Calculated properties

r²SCAN+U gives monoclinic NiPO4 (space group C2) an energy above the convex hull of 234 meV/atom, a density of states at the Fermi level of 0.11 per eV per atom, a γ_bare of 1.50 mJ/(mol K²) and a density of 3.43 g/cm³.
r2SCAN predicts that tetragonal Li2Pt2Zn3Al (space group P-4m2) has an energy above the convex hull of 0.0 meV/atom, an atomisation energy per atom of 3.48 eV/atom, a density of states at the Fermi level of 0.28 per eV per atom, a γ_bare of 5.20 mJ/(mol K²), a density of 9.45 g/cm³ and a ΔEf with SOC of -0.656 eV/atom.
r2SCAN gives tetragonal La2Pd4InGa3 (space group P-4m2) an energy above the convex hull of 12 meV/atom, an atomisation energy per atom of 4.36 eV/atom, a density of states at the Fermi level of 0.64 per eV per atom, a γ_bare of 15.2 mJ/(mol K²) and a density of 8.37 g/cm³.
r2SCAN gives orthorhombic Ti3RhC (space group Cmcm) an energy above the convex hull of 58 meV/atom, an atomisation energy per atom of 6.18 eV/atom, a density of states at the Fermi level of 1.01 per eV per atom, a γ_bare of 11.90 mJ/(mol K²) and a density of 6.23 g/cm³.
PBEsol+DMFT predicts that cubic Hf2MoPt (space group Fm-3m) has a coefficient of the T-linear term in the electronic heat capacity of 3.684 mJ/(mol K²).
r2SCAN predicts that the Ni5Sb2 phase has a volume change relative to the constituent elements of -19.64 %, a formation enthalpy ΔHf of -84.84 kJ/mol, a decomposition energy (compound minus competing phases) of 13.51 kJ/mol, a Young's modulus (Y) of 155.900 GPa, a K of 165.5 GPa and a shear modulus of elasticity of 58.0 GPa.
r2SCAN gives a-Mo74Si26 (remark: a learned potential made the glass) a vibrational entropy at 300 K of 3.49 k_B per atom and a zero-point energy per atom of 39.4 meV/atom.
r2SCAN predicts that hexagonal TbCo4B (space group P6/mmm) has a density of states at the Fermi level of 0.55 per eV per atom, a γ_bare of 7.80 mJ/(mol K²), a density of 9.13 g/cm³ and a net moment of the non-4f electrons of 4.44 μB per formula unit.
PBEsol+DMFT gives Sc3RuGa2Zn3 (space group P-62m) a coefficient of the T-linear term in the electronic heat capacity of 20.475 mJ/(mol K²).
PBEsol+DMFT gives the (001) facet of orthorhombic Ti5C4O (space group Immm) (d_slab = 15.2 Å) a coefficient of the T-linear term in the electronic heat capacity of 7.88 mJ/(mol K²).
r²SCAN+rVV10 gives rhombohedral TlAmTe2 (space group R-3m) an energy above the convex hull of 12 meV/atom, an atomisation energy per atom of 3.52 eV/atom, a density of states at the Fermi level of 0.67 per eV per atom, a γ_bare of 6.36 mJ/(mol K²), a density of 8.30 g/cm³ and a ΔEf with SOC of -1.016 eV/atom.
r2SCAN gives CaIn5 (space group Cmmm) an atomisation energy per atom of 2.61 eV/atom, a density of states at the Fermi level of 0.40 per eV per atom, a γ_bare of 5.70 mJ/(mol K²) and a density of 6.52 g/cm³.
r2SCAN gives tetragonal Ca2AgAu4Al3 (space group P-4m2) an energy above the convex hull of 53 meV/atom, an atomisation energy per atom of 3.74 eV/atom, a density of states at the Fermi level of 0.41 per eV per atom, a γ_bare of 9.7 mJ/(mol K²), a density of 8.50 g/cm³ and a ΔEf with SOC of -0.610 eV/atom.
r2SCAN gives hexagonal Zr6IrAl2 (space group P-62m) an energy above the convex hull of 20 meV/atom, an atomisation energy per atom of 5.89 eV/atom, a density of states at the Fermi level of 1.14 per eV per atom, a γ_bare of 24.21 mJ/(mol K²), a density of 7.02 g/cm³ and a ΔEf with SOC of -0.506 eV/atom.
r2SCAN gives rhombohedral La2MgIrO6 (space group R-3) an energy above the convex hull of 7 meV/atom, an atomisation energy per atom of 6.14 eV/atom, a density of states at the Fermi level of 0.17 per eV per atom, a γ_bare of 3.9 mJ/(mol K²), a density of 7.95 g/cm³ and a ΔEf with SOC of -2.784 eV/atom.
PBEsol+DMFT gives trigonal Sc3VP4 (space group P3m1) a coefficient of the T-linear term in the electronic heat capacity of 8.744 mJ/(mol K²).
r2SCAN gives monoclinic BaTh(PO4)2 (space group C2/c) a Cv (T = 50 K) of 47 J/(mol K), a Cv (T = 100 K) of 98 J/(mol K), a Cv (T = 200 K) of 163 J/(mol K), a Cv (T = 298 K) of 204 J/(mol K), a Cv (T = 600 K) of 262 J/(mol K) and a Cv (T = 1000 K) of 284 J/(mol K).
PBEsol+DMFT predicts that cubic V3W5 (space group Im-3m) has a coefficient of the T-linear term in the electronic heat capacity of 10.440 mJ/(mol K²).
r2SCAN predicts that HfTiCu2Ge4 (space group P4mm) has an energy above the convex hull of 14 meV/atom, an atomisation energy per atom of 4.67 eV/atom, a density of states at the Fermi level of 0.44 per eV per atom, a γ_bare of 8.24 mJ/(mol K²), a density of 8.62 g/cm³ and a ΔEf with SOC of -0.373 eV/atom.
r2SCAN gives orthorhombic Y3Cu4Si4 (space group Immm) an entropy of lattice vibrations at 50 K of 24 J/(mol K), an entropy of lattice vibrations at 100 K of 96 J/(mol K), an entropy of lattice vibrations at 200 K of 230 J/(mol K), an entropy of lattice vibrations at 298 K of 327 J/(mol K), an entropy of lattice vibrations at 600 K of 509 J/(mol K) and an entropy of lattice vibrations at 1000 K of 648 J/(mol K).
r2SCAN gives hexagonal CaIrB (space group P-6m2) an energy above the convex hull of 40 meV/atom, an atomisation energy per atom of 5.75 eV/atom, a density of states at the Fermi level of 0.36 per eV per atom, a γ_bare of 2.52 mJ/(mol K²), a density of 8.03 g/cm³ and a ΔEf with SOC of -0.591 eV/atom.
r2SCAN predicts that Ti7NbN8 (space group Fm-3m) has a Cv (T = 50 K) of 22 J/(mol K), a Cv (T = 100 K) of 101 J/(mol K), a Cv (T = 200 K) of 227 J/(mol K), a Cv (T = 298 K) of 298 J/(mol K), a Cv (T = 600 K) of 368 J/(mol K) and a Cv (T = 1000 K) of 387 J/(mol K).
r2SCAN predicts that tetragonal ScHf3Pt12 (space group P4/mmm) has an energy above the convex hull of 0.0 meV/atom, an atomisation energy per atom of 6.86 eV/atom, a density of states at the Fermi level of 0.27 per eV per atom, a γ_bare of 10.2 mJ/(mol K²), a density of 18.96 g/cm³ and a ΔEf with SOC of -1.126 eV/atom.
r²SCAN+rVV10 predicts that melt-quenched amorphous Si0.66Zr0.19La0.15O1.15N0.517 (remark: a learned potential made the glass) has a vibrational entropy at 300 K of 1.85 k_B per atom and a zero-point energy per atom of 92.3 meV/atom.
r2SCAN predicts that arsenopyrite-type FeAsSe has an entropy of lattice vibrations at 50 K of 3.0 J/(mol K), an entropy of lattice vibrations at 100 K of 17.4 J/(mol K), an entropy of lattice vibrations at 200 K of 50.7 J/(mol K), an entropy of lattice vibrations at 298 K of 76.2 J/(mol K), an entropy of lattice vibrations at 600 K of 125.7 J/(mol K) and an entropy of lattice vibrations at 1000 K of 163.2 J/(mol K).
r2SCAN predicts that Heusler YAu2In has an energy above the convex hull of 0.0 meV/atom, an atomisation energy per atom of 4.12 eV/atom, a density of states at the Fermi level of 0.39 per eV per atom, a γ_bare of 3.68 mJ/(mol K²), a density of 11.82 g/cm³ and a ΔEf with SOC of -0.781 eV/atom.
r2SCAN gives tetragonal Ta2VCo9 (space group P4/mmm) an energy above the convex hull of 33 meV/atom, an atomisation energy per atom of 5.33 eV/atom, a density of states at the Fermi level of 0.56 per eV per atom, a γ_bare of 15.7 mJ/(mol K²), a density of 11.32 g/cm³ and a ΔEf with SOC of -0.070 eV/atom.
PBEsol+DMFT gives tetragonal Fe5WSi4 (space group P4/mmm) a coefficient of the T-linear term in the electronic heat capacity of 8.30 mJ/(mol K²).
r2SCAN gives orthorhombic CaAu2Zn5 (space group Immm) an energy above the convex hull of 56 meV/atom, an atomisation energy per atom of 2.37 eV/atom, a density of states at the Fermi level of 0.36 per eV per atom, a γ_bare of 6.80 mJ/(mol K²), a density of 8.75 g/cm³ and a ΔEf with SOC of -0.348 eV/atom.
r2SCAN gives monoclinic Rb5AuO (space group C2/c) an energy above the convex hull of 27 meV/atom, an atomisation energy per atom of 1.97 eV/atom, a density of states at the Fermi level of 0.38 per eV per atom, a γ_bare of 6.37 mJ/(mol K²), a density of 3.16 g/cm³ and a ΔEf with SOC of -0.525 eV/atom.
PBEsol+DMFT gives ZrCrIr6 (space group P4/mmm) a coefficient of the T-linear term in the electronic heat capacity of 20.472 mJ/(mol K²).
PBEsol+DMFT gives orthorhombic VPd (space group Pnma) a coefficient of the T-linear term in the electronic heat capacity of 13.526 mJ/(mol K²).